Within r²SCAN, PdAu₆Sn in Amm2, No. 38 is found to have a field gradient Vzz (Pd) of 4.99 ×10²¹ V/m², a field gradient's asymmetry (Pd) of 0.02, a quadrupole coupling size (Pd) of 79.6 MHz, a highest NQR line (Pd) of 23.9 MHz, a field gradient Vzz (Sn) of -8.96 ×10²¹ V/m² and a field gradient's asymmetry (Sn) of 0.47. Within r²SCAN, LaSc₂NiIr₂Sn₃ in Amm2, No. 38 is found to have a field gradient Vzz (La) of -4.85 ×10²¹ V/m², a quadrupole coupling size (La) of 24.1 MHz, a highest NQR line (La) of 4.95 MHz, a field gradient Vzz (Sc) of 3.20 ×10²¹ V/m² and a field gradient's asymmetry (Sc) of 0.05. Na₃CeSn₂S₆ in C2/m, No. 12 was studied in r²SCAN, where its field gradient Vzz (Sn) equals 0.61 ×10²¹ V/m² and its field gradient's asymmetry (Sn) equals 0.11. Re₂N in P6₃/mmc, No. 194 was studied in r²SCAN, where its field gradient Vzz (Re) equals -4.36 ×10²¹ V/m², its field gradient's asymmetry (Re) equals 0.00, its quadrupole coupling size (Re) equals 204 MHz, its highest NQR line (Re) equals 61.3 MHz, its field gradient Vzz (N) equals 1.96 ×10²¹ V/m² and its field gradient's asymmetry (N) equals 0.00. Within r2SCAN+rVV10, RbAgCdTe₂ in I4̄m2, No. 119 is found to have a field gradient Vzz (Cd) of -0.98 ×10²¹ V/m², a field gradient's asymmetry (Cd) of 0.00, a field gradient Vzz (Te) of -11.3 ×10²¹ V/m² and a field gradient's asymmetry (Te) of 0.46. Within r2SCAN+rVV10, NbOBr2 in C2 is found to have a field gradient Vzz (Nb) of -18.0 ×10²¹ V/m², a field gradient's asymmetry (Nb) of 0.15, a quadrupole coupling size (Nb) of 140 MHz, a highest NQR line (Nb) of 23.2 MHz, a field gradient Vzz (O) of -2.43 ×10²¹ V/m² and a field gradient's asymmetry (O) of 0.13. Within r²SCAN, Ba₅Rh₃N₃ in P6̄2m, No. 189 is found to have a field gradient Vzz (Rh) of -13.1 ×10²¹ V/m², a field gradient's asymmetry (Rh) of 0.21, a field gradient Vzz (N) of -4.10 ×10²¹ V/m², a field gradient's asymmetry (N) of 0.52, a quadrupole coupling size (N) of 2.03 MHz and a highest NQR line (N) of 1.79 MHz. Sc₁₂Fe₆In in Im3̄, No. 204 was studied in r²SCAN, where its field gradient Vzz (In) equals 0.00 ×10²¹ V/m². YAlGeO5 in Pbam was studied in r²SCAN, where its field gradient Vzz (Y) equals 6.74 ×10²¹ V/m², its field gradient's asymmetry (Y) equals 0.83, its field gradient Vzz (Al) equals 1.09 ×10²¹ V/m², its field gradient's asymmetry (Al) equals 0.53, its quadrupole coupling size (Al) equals 3.87 MHz and its highest NQR line (Al) equals 1.11 MHz. Within r2SCAN+rVV10, K₂CeI₆ in R3̄, No. 148 is found to have a field gradient Vzz (I) of 9.87 ×10²¹ V/m², a field gradient's asymmetry (I) of 0.18, a quadrupole coupling size (I) of 164 MHz and a highest NQR line (I) of 48.9 MHz. Within r²SCAN, K₂BiUO₆ in P4/m, No. 83 is found to have a field gradient Vzz (K) of 1.08 ×10²¹ V/m², a field gradient's asymmetry (K) of 0.01, a quadrupole coupling size (K) of 1.57 MHz and a highest NQR line (K) of 0.787 MHz. Within r2SCAN+rVV10, C₁₀H₁₀CoN₁₂O₂ in P2₁/c, No. 14 is found to have a field gradient Vzz (Co) of -17.0 ×10²¹ V/m², a field gradient's asymmetry (Co) of 0.31, a quadrupole coupling size (Co) of 172 MHz, a highest NQR line (Co) of 36.5 MHz, a field gradient Vzz (O) of -12.2 ×10²¹ V/m² and a field gradient's asymmetry (O) of 0.73. La₁₁Cu₄Zn₉ in Cmmm, No. 65 was studied in r²SCAN, where its field gradient Vzz (Cu) equals 5.62 ×10²¹ V/m², its field gradient's asymmetry (Cu) equals 0.27, its quadrupole coupling size (Cu) equals 29.9 MHz and its highest NQR line (Cu) equals 15.1 MHz. ThCu₄Si₃ in P4/mmm, No. 123 was studied in r²SCAN, where its field gradient Vzz (Th) equals 6.96 ×10²¹ V/m², its field gradient's asymmetry (Th) equals 0.00, its quadrupole coupling size (Th) equals 523 MHz, its highest NQR line (Th) equals 157 MHz, its field gradient Vzz (Cu) equals -1.79 ×10²¹ V/m² and its field gradient's asymmetry (Cu) equals 0.40. K2BiScSe4 in P2/m was studied in r2SCAN+rVV10, where its field gradient Vzz (Bi) equals 4.10 ×10²¹ V/m², its field gradient's asymmetry (Bi) equals 0.65, its quadrupole coupling size (Bi) equals 41.8 MHz, its highest NQR line (Bi) equals 6.73 MHz, its field gradient Vzz (Sc) equals 0.69 ×10²¹ V/m² and its field gradient's asymmetry (Sc) equals 0.49. C14H28CoN2O16P4 in P-1 was studied in r2SCAN+rVV10, where its field gradient Vzz (N) equals 2.52 ×10²¹ V/m², its field gradient's asymmetry (N) equals 0.64, its quadrupole coupling size (N) equals 1.24 MHz, its highest NQR line (N) equals 1.13 MHz, its field gradient Vzz (Co) equals 10.3 ×10²¹ V/m² and its field gradient's asymmetry (Co) equals 0.47. NiRhGaAl in Pmmm, No. 47 was studied in r²SCAN, where its field gradient Vzz (Ga) equals 1.90 ×10²¹ V/m², its field gradient's asymmetry (Ga) equals 0.09, its quadrupole coupling size (Ga) equals 7.85 MHz, its highest NQR line (Ga) equals 3.93 MHz, its field gradient Vzz (Al) equals 1.06 ×10²¹ V/m² and its field gradient's asymmetry (Al) equals 0.78. Within r²SCAN, Li2ZnCl4 in Pnma is found to have a field gradient Vzz (Zn) of -1.86 ×10²¹ V/m², a field gradient's asymmetry (Zn) of 0.54, a quadrupole coupling size (Zn) of 5.48 MHz and a highest NQR line (Zn) of 1.56 MHz. Within r2SCAN+rVV10, C₁₅H₈F₃NO₂ in Cc, No. 9 is found to have a field gradient Vzz (N) of -7.61 ×10²¹ V/m², a field gradient's asymmetry (N) of 0.19, a quadrupole coupling size (N) of 3.76 MHz and a highest NQR line (N) of 3.00 MHz. Within r²SCAN, YZr3Fe8 in R3m is found to have a field gradient Vzz (Y) of 0.07 ×10²¹ V/m² and a field gradient's asymmetry (Y) of 0.00. Within r²SCAN, In₂S₃ in R3̄, No. 148 is found to have a field gradient Vzz (S) of -5.85 ×10²¹ V/m², a field gradient's asymmetry (S) of 0.59, a quadrupole coupling size (S) of 9.82 MHz and a highest NQR line (S) of 5.19 MHz. BaPd₂Ge in R3̄m, No. 166 was studied in r²SCAN, where its field gradient Vzz (Ba) equals -16.9 ×10²¹ V/m², its field gradient's asymmetry (Ba) equals 0.00, its quadrupole coupling size (Ba) equals 96.6 MHz, its highest NQR line (Ba) equals 48.3 MHz, its field gradient Vzz (Pd) equals 9.63 ×10²¹ V/m² and its field gradient's asymmetry (Pd) equals 0.00. Within r²SCAN, YNi₂Al in Pmma, No. 51 is found to have a field gradient Vzz (Y) of 3.22 ×10²¹ V/m², a field gradient's asymmetry (Y) of 0.70, a field gradient Vzz (Al) of 1.76 ×10²¹ V/m², a field gradient's asymmetry (Al) of 0.50, a quadrupole coupling size (Al) of 6.26 MHz and a highest NQR line (Al) of 1.80 MHz. Within r²SCAN, CaMnRuAs₂ in I4̄m2, No. 119 is found to have a field gradient Vzz (As) of -7.33 ×10²¹ V/m², a field gradient's asymmetry (As) of 0.83, a quadrupole coupling size (As) of 55.2 MHz and a highest NQR line (As) of 30.6 MHz. Within r²SCAN, AgCoS₂ in P6₃/mmc, No. 194 is found to have a field gradient Vzz (S) of 3.15 ×10²¹ V/m², a field gradient's asymmetry (S) of 0.00, a quadrupole coupling size (S) of 5.29 MHz and a highest NQR line (S) of 2.65 MHz. Within r²SCAN, Rb₂NaAl₂(PO₄)₃ in P2₁/c, No. 14 is found to have a field gradient Vzz (Na) of -0.71 ×10²¹ V/m², a field gradient's asymmetry (Na) of 0.54, a quadrupole coupling size (Na) of 1.80 MHz and a highest NQR line (Na) of 0.941 MHz. Ca₆O₅F in C2/m, No. 12 was studied in r²SCAN, where its field gradient Vzz (F) equals -0.09 ×10²¹ V/m² and its field gradient's asymmetry (F) equals 0.04. Within r2SCAN+rVV10, CdZnAsBr in R3m, No. 160 is found to have a field gradient Vzz (Cd) of -13.4 ×10²¹ V/m², a field gradient's asymmetry (Cd) of 0.00, a field gradient Vzz (Zn) of 15.1 ×10²¹ V/m², a field gradient's asymmetry (Zn) of 0.00, a quadrupole coupling size (Zn) of 44.5 MHz and a highest NQR line (Zn) of 13.3 MHz. Ba₂CuIO₆ in I4/mmm, No. 139 was studied in r²SCAN, where its field gradient Vzz (Ba) equals 0.08 ×10²¹ V/m², its field gradient's asymmetry (Ba) equals 0.00, its quadrupole coupling size (Ba) equals 0.438 MHz, its highest NQR line (Ba) equals 0.219 MHz, its field gradient Vzz (Cu) equals 1.41 ×10²¹ V/m² and its field gradient's asymmetry (Cu) equals 0.00. Within r2SCAN+rVV10, C₄H₁₀N₂O in P2₁/c, No. 14 is found to have a field gradient Vzz (O) of -12.0 ×10²¹ V/m², a field gradient's asymmetry (O) of 0.98, a quadrupole coupling size (O) of 7.44 MHz and a highest NQR line (O) of 1.98 MHz. KTlO in C2/m, No. 12 was studied in r²SCAN, where its field gradient Vzz (O) equals -1.76 ×10²¹ V/m², its field gradient's asymmetry (O) equals 0.03, its quadrupole coupling size (O) equals 1.09 MHz and its highest NQR line (O) equals 0.326 MHz. Ca₄Sb₂Te in I4̄2d, No. 122 was studied in r2SCAN+rVV10, where its field gradient Vzz (Ca) equals -1.26 ×10²¹ V/m², its field gradient's asymmetry (Ca) equals 0.31, its quadrupole coupling size (Ca) equals 1.24 MHz, its highest NQR line (Ca) equals 0.264 MHz, its field gradient Vzz (Sb) equals 5.16 ×10²¹ V/m² and its field gradient's asymmetry (Sb) equals 0.72.